Computed values

At the DFT (r2SCAN) level, Hf₆K₂N₃S₆ in No. 162 shows a magnetic moment per formula unit of 0.00 μB.
At the DFT-PBEsol level, Fe₃S₄ in No. 12 shows a net moment per formula unit of 0.76 μB.
According to DFT (r2SCAN), Ga₁₀La₂Ni in No. 139 has a net moment of 0.00 μB/formula unit.
At the optB88-vdW level, Ge₅I₂Te₄ in No. 8 shows a total spin moment of 0.00 μB/formula unit.
At the DFT (r2SCAN) level, O₄SnTi in No. 65 shows a total magnetic moment per formula unit of 0.00 μB.
At the DFT (r2SCAN) level, CaIrO₈Ti₂ in No. 65 shows a total spin moment of 0.00 μB/formula unit.
At the DFT (r2SCAN) level, CuF₆LiPd in No. 102 shows a net magnetic moment of 0.00 μB/formula unit.
According to DFT (r2SCAN), CrGaSe₃ in No. 36 (remark: other calculations of this phase find no net moment) has a net magnetic moment of 3.0 μB per formula unit.
According to r2SCAN+U, CoIn₂MnO₆ in No. 6 (remark: the magnetic order is undecided) has a net moment m per formula unit of 4.0 μ_B.
At the DFT (r2SCAN) level, Pd₃Y₄ in No. 220 shows a net magnetic moment of 0.00 μB/formula unit.
At the PBE+U level, F₁₁Hf₂NiTl in No. 2 (remark: another spin order may be lower) shows a magnetic moment of 2.00 μB/formula unit.
At the r2SCAN+rVV10 level, FeMnSb in No. 129 shows a net moment of 0.00 μB/formula unit.